DFT results

1. TiMnCu4In2 (#123), Co substituting for Mn, 1 out of 4: r2SCAN meta-GGA density of electronic states g(E) within roughly 0.4 eV on either side of the Fermi level 0.377 states/eV per atom, spin polarization near the Fermi level 7.98 %, cell spin magnetic moment 16.54 Bohr magnetons, maximum atom-resolved spin moment 3.993 Bohr magnetons
2. Au6Cu2Ga (#12): HISS density of electronic states g(E) within roughly 0.4 eV on either side of the Fermi level 0.219 states/eV per atom
3. NaBaTa2O6 (#65), neutral O vacancy defect (site 2 of 2), calculated in a cell of 30 atoms: r2SCAN meta-GGA density of electronic states g(E) within roughly 0.4 eV on either side of the Fermi level 0.216 states/eV per atom
4. Mg2ScWO6 (R3), R3 order with 100% unlike pairs: DFT (PBEsol) density of electronic states g(E) within roughly 0.4 eV on either side of the Fermi level 0.541 states/eV per atom
5. delta-Pd2Al3 (P-3m1), Pb substituting for Pd, 8.33% Pb: HSE06 hybrid DFT density of electronic states g(E) within roughly 0.4 eV on either side of the Fermi level 0.168 states/eV per atom
6. Sc2LiGa (#139): vdW-DF2 density of electronic states g(E) within roughly 0.4 eV on either side of the Fermi level 0.877 states/eV per atom
7. HfTiIr4Zn2 (#123), neutral antisite Ti on the Ir sublattice, calculated in a cell of 32 atoms: vdW-DF-cx density of electronic states g(E) within roughly 0.4 eV on either side of the Fermi level 0.364 states/eV per atom
8. HfZrPd3Ag (Imm2): OFR2 density of electronic states g(E) within roughly 0.4 eV on either side of the Fermi level 0.412 states/eV per atom